The point defect H_{i} in hexagonal boron nitride was studied in DFT-HSE06 (remark: shallow levels aren't counted), where its q_max (most positive stable charge) equals 1 e and its most negative thermodynamically stable charge state equals -1 e. Within DFT-HSE06, Li_{Zn}–V_{O} in monoclinic IGZO (InGaZnO4) (P2/m, no. 10) (alloy with ordered site occupancy) (remark: shallow levels aren't counted) is found to have a q_max (most positive stable charge) of 1 e and a most negative thermodynamically stable charge state of -1 e. Pt_{Si}–Zn_{Si} in c-silicon was studied in DFT-HSE06 (remark: shallow levels aren't counted), where its q_max (most positive stable charge) equals 0 e and its most negative thermodynamically stable charge state equals -1 e. The point defect Hf_{Al} in alpha-aluminum oxide was studied in DFT-HSE06 (remark: shallow levels aren't counted), where its q_max (most positive stable charge) equals 1 e.